DFT results

According to r²SCAN, the 121Sb Mössbauer spectrum of Pd₂AgSb₂ in C2/m has an isomer shift against InSb (Sb) of -1.12 mm/s, a quadrupole coupling (Sb) of -2.69 mm/s, a field gradient Vzz (Sb) of 6.13 ×10²¹ V/m² and a field gradient's asymmetry (Sb) of 0.59. At the r²SCAN+D3(BJ) level, Zr₂S₂SeTe in P3m1 (+1.5% (0001) biaxial strain) shows a strain normal to the (0001) plane of -0.777 %. According to HSE06 + spin-orbit coupling, p-type transport in BiAsS₃ in Pnma has a highest power factor over relaxation time (300 K) of 17 ×10¹⁰ W/(m K² s), a highest power factor over relaxation time (600 K) of 27 ×10¹⁰ W/(m K² s) and a highest power factor over relaxation time (900 K) of 33 ×10¹⁰ W/(m K² s). At the r²SCAN+SOC level, a Ca substitutional on Ba (site 2 of 2) in Ba₃Sc₂BiO₉ in P3̄m1 (site fraction 1/6) shows a density of states within about 0.4 eV of the Fermi level of 0.605 states/eV per atom. According to r²SCAN, La₂RuPt₃Si₄ in P4̄m2 has a plasma frequency of 3.69 eV, a rms Fermi velocity of 5.41 ×10⁵ m/s, a resistivity times mean free path of 19.9 ×10⁻¹⁶ Ω m², a lowest plasma frequency of 1.58 eV, a highest plasma frequency of 4.38 eV and a resistivity times mean free path along best axis of 14.1 ×10⁻¹⁶ Ω m². At the HSEsol level, Ba₂SnPbO₆ in C2/m (remark: doubtful) shows a hole mass (harmonic mean over directions) of 0.601 m_e. According to r²SCAN, Nb₃Cr₃C in Fd3̄m has a states at the Fermi level per eV per atom of its element (Nb 4d) of 0.16, a states at the Fermi level per eV per atom of its element (Cr 3d) of 0.21 and a states at the Fermi level per eV per atom of its element (C 2p) of 0.025. According to r²SCAN+U, Mn₂ZrF₈ in I4̄ has a mean electron effective mass of 36.00 electron masses. At the r²SCAN level, Mg3Ag4Al2 in C2/m shows an absorption of a small sphere in water (400 to 700 nm) of 9.6 μm²/μm³ and an absorption of a small sphere in water (700 to 1350 nm) of 3.3 μm²/μm³. According to r²SCAN+rVV10, Sn3SeS2 in P-3m1 has a states at the Fermi level of 0.015 per eV per atom. At the HSE12 level, BaBiN₃ in Pm3̄m shows a density of states within about 0.2 eV of the Fermi level of 0.783 states/eV per atom. According to r²SCAN, SrMg₂S₃ in P3̄m1 has a field gradient Vzz (Sr) of -3.72 ×10²¹ V/m², a field gradient's asymmetry (Sr) of 0.00, a quadrupole coupling size (Sr) of 27.4 MHz, a highest NQR line (Sr) of 4.57 MHz, a field gradient Vzz (Mg) of 0.23 ×10²¹ V/m² and a field gradient's asymmetry (Mg) of 0.00.